Computed values

Task: estimate the DFT (r2SCAN) result for Hf5Ge3P (P63/mcm).
Answer: reflectivity for light of wavelength 450 nm 48 %, reflectivity for light of wavelength 550 nm 51 %, reflectivity for light of wavelength 633 nm 50 % and reflectivity for light of wavelength 650 nm 50 %

Q: What does DFT (r2SCAN) give for HfZrAg4 (P4/mmm, tetragonal)?
A: The Hf 5d partial density of states at the Fermi level per eV per Hf atom is 0.66, the Zr 4d partial density of states at the Fermi level per eV per Zr atom is 0.69 and the Ag 4d partial density of states at the Fermi level per eV per Ag atom is 0.036.

Task: estimate the r2SCAN+rVV10 result for FrRbTe4 (P4/mmm, tetragonal).
Answer: smallest tellurium–tellurium separation d_min 3.18 Å, nearest-neighbour Rb–Te distance 3.71 Å and nearest-neighbour Fr–Te distance 3.93 Å

Q: What does r2SCAN+rVV10 give for K6SrCl8 (Fm-3m)?
A: The EFG tensor eigenvalue Vzz for K is 0.49 ×10²¹ V/m², the EFG asymmetry parameter η at the K site is 0.66, the K quadrupolar coupling constant CQ (absolute value) is 0.717 MHz, the highest NQR transition frequency for K is 0.384 MHz and the EFG tensor eigenvalue Vzz for Sr is 0.00 ×10²¹ V/m².

Task: estimate the DFT-PBEsol result for TiInSb (P4/nmm, tetragonal).
Answer: wavenumber of the lowest-lying optical phonon at the Brillouin zone centre (negative if imaginary) 59.27 1/cm, phonon-limited basal-plane resistivity at 300 K 35.34 micro-ohm cm, ρc (phonon-limited, 300 K) 55.90 micro-ohm cm, electron-phonon interaction constant lambda 0.702 and mean free path of electrons at 300 K 3.096 nm

Task: estimate the DFT-PBEsol result for PbCd4Se5 (I-4, tetragonal) (remark: without LO-TO splitting).
Answer: ω_max(Γ) 184 1/cm

Task: estimate the HSE06+SOC result for hole-type charge carriers in BeCdGe2As4 (I-4, tetragonal).
Answer: peak relaxation-time-normalized power factor at 300 K 8.2 ×10¹⁰ W/(m K² s), peak relaxation-time-normalized power factor at 600 K 31 ×10¹⁰ W/(m K² s) and peak relaxation-time-normalized power factor at 900 K 61 ×10¹⁰ W/(m K² s)

Q: What does r2SCAN+rVV10 with HSE06 band edges give for La on Ca's site in Ca8AsP3I4 (R-3m) (site 6c at 0 0 0.27, in the growth that favours it most) (remark: further charges may be stable)?
A: The E_form at the VBM (q = +1) is -1.44 eV.

Task: estimate the DFT (LDA) result for Ru2ZnAl3 (Cmmm).
Answer: near-Fermi-level density of states (DOS, window half-width ≈ 0.2 eV) 0.354 states/eV per atom

Task: estimate the DFT (r2SCAN) result for Ba2AgAu (Pmc21, orthorhombic).
Answer: ⟨q_Bader⟩(Ba) 1.14 e, ⟨q_Bader⟩(Ag) -0.97 e and ⟨q_Bader⟩(Au) -1.31 e

Q: What does r2SCAN with HSE06 band edges give for the La_{i} defect in lanthanum oxyselenide (P-3m1, trigonal) (in the growth regime where the defect forms most readily) (remark: further charges may be stable)?
A: The defect formation energy at mid-gap is 2.66 eV.

Q: What does r2SCAN shifted to the HSE06 gap give for Ac(SO4)F (C2/m, monoclinic)?
A: The n∞ is 1.58, the ε_inf is 2.48, the refractive index at 589 nm is 1.59, the Δn(λ → ∞) is 0.022, the 589 nm birefringence is 0.023 and the Abbe value is 78.